Calculated properties

Task: estimate the DFT-r2SCAN result for orthorhombic V3Mo2B6 [Cmmm, no. 65].
Answer: elastic shear modulus 236 GPa and modulus of elasticity in tension 564 GPa